Computed values

With r²SCAN+U, we obtain for BiMn2PaO8 (space group I-4m2, tetragonal) a m* of holes parallel to the (001) plane of 1.9 mₑ and a mh* along c of 1.6 mₑ.